Calculated properties

compound	space group	case	functional	result	experiment
LaMgIn$_{2}$	Fm$\bar{3}$m	-	r²SCAN	unscreened plasma frequency 5.69 eV; root-mean-square Fermi velocity 8.39 ×10⁵ m/s; product of resistivity and mean free path 13.2 ×10⁻¹⁶ Ω m²	-
BaAu$_{2}$	P6/mmm	constrained to the BaCu$_{2}$ lattice	HSE06	lowest zone-center optical phonon frequency (negative if imaginary) -28.85 cm^-1	-
SrCa$_{5}$O$_{6}$	C2/m	-	r²SCAN	O a-axis RMS displacement at 298 K 0.079 Å; RMS atomic displacement (O, b axis, 298 K) 0.079 Å; root mean square atomic displacement (O, ∥ c, 298 K) 0.079 Å	-
α-SrCr$_{2}$O$_{4}$	-	vacancy-mediated oxygen self-diffusion, ion charge: -2, path: the easiest that leads in all three directions	r2SCAN+U on a learned potential's paths	migration energy for three-dimensional diffusion 2.88 eV	-
Mg$_{2}$CoH$_{5}$	I4mm	-	r²SCAN	density 2.93 g/cc; decomposition energy ΔE$_{d}$ (compound minus competing phases) 12 meV atom⁻¹; cohesion energy 2.76 eV atom⁻¹	Mg2CoH5 (P4/nmm): density = 2.82 g/cm³
C$_{7}$H$_{6}$P$_{2}$	P2$_{1}$	-	r2SCAN+D3(BJ)	conduction-band effective mass 2.29 mₑ	-
CaPbCu$_{2}$F$_{8}$	I$\bar{4}$	-	r²SCAN	average volume per atom 14 Å3/atom	-
MgV$_{2}$O$_{4}$	I4$_{1}$/a	hydrogen interstitial defect	r2SCAN+U	binding energy of a single interstitial H atom -1.53 eV; volume occupied by a single inserted H atom 4.2 Å³; M$_{tot}$(host cell + one H atom) − M$_{tot}$(host cell) 1 Bohr magnetons	-
Ni$_{7}$GaSi$_{2}$	I4/mmm	-	r²SCAN	absorptive part of the interband relative permittivity at 0.5 eV 136; absorptive part of the interband relative permittivity at 0.75 eV 55; absorptive part of the interband relative permittivity at 1 eV 57; absorptive part of the interband relative permittivity at 1.25 eV 39; absorptive part of the interband relative permittivity at 1.5 eV 31; absorptive part of the interband relative permittivity at 2 eV 17	-
Hf$_{2}$FePdSb$_{2}$	I$\bar{4}$2d	-	r2SCAN with spin–orbit coupling	r2SCAN-calculated gap including spin-orbit effects 0.96 eV	-
Ca2BiVO6	Cmc21	-	HSE06	theoretical smallest direct gap 4.21 eV	-
Hf$_{4}$In$_{2}$CP	P$\bar{3}$m1	-	r²SCAN	V$_{zz}$(In) -24.3 ×10²¹ V/m²; η$_{Q}$(In) 0.00; In NQCC (absolute value) 453 MHz; highest nuclear quadrupole resonance frequency of indium 75.5 MHz; V$_{zz}$(C) 0.06 ×10²¹ V/m²; η$_{Q}$(C) 0.00	-
Ba3ScBi3	C2/m	-	r²SCAN	average volume per atom 44 Å3/atom	-
In$_{2}$Te$_{2}$S	Imm2	(010) surface, InTe termination above S, from the bulk band edges	HSE06	E$_{vac}$ − E$_{CBM}$ 4.5 eV	-
Mg$_{2}$NiPdAs$_{2}$	Ibam	-	r²SCAN	hyperbolic spectral bandwidth Δ(ħω) 0.00 eV; ⟨ε$_{2}$^inter⟩ (800–2500 nm) 23	-
In$_{2}$Te$_{5}$	I4/m	-4.5% equibiaxial strain in (001)	r²SCAN	lowest zone-center optical phonon frequency (negative if imaginary) 43.57 cm^-1; mean clamped-ion dielectric constant 13.63; isotropically averaged refractive index n(λ → ∞) 3.691	-
YCoRu$_{2}$Ga$_{4}$	R$\bar{3}$m	-	r²SCAN	N(E$_{F}$) 0.49 per eV per atom	-
(NH4)2C2O4·H2O	P21212	-	r2SCAN+rVV10	mean atoms-in-molecules (AIM) charge on C 1.73 e; mean atoms-in-molecules (AIM) charge on H 0.54 e; mean atoms-in-molecules (AIM) charge on O -1.27 e; mean atoms-in-molecules (AIM) charge on N -1.24 e	-
La$_{4}$IrPtAg$_{2}$	P2/m	-	r²SCAN	shear elastic modulus 20.3 GPa; Young modulus 54.0 GPa; transverse contraction ratio 0.33; density 8.25 g/cc; bulk modulus 52.1 GPa; universal anisotropy index A^U 1.2	-
Al$_{3.5}$In$_{0.5}$C$_{3}$	R$\bar{3}$m	chemically disordered alloy	HSE06	theoretical band gap 2.1 eV	-
V7S8	P-1	-	PBEsol+U	ε$_{s}$ 20	-
Ra$_{2}$ZnF$_{6}$	P$\bar{3}$m1	-	DD-PBE0	theoretical E$_{g}$^dir 10.19 eV	-
TaAl	P6$_{3}$/mmc	-	PBEsol	basal-plane ρλ 8.597 10⁻¹⁶ Ω m²; product of resistivity and electron mean free path along the c direction 23.65 10⁻¹⁶ Ω m²	-
Ca$_{8}$Mg$_{2}$In	Imm2	-	r²SCAN	E$_{f}$ -0.1 eV atom⁻¹	-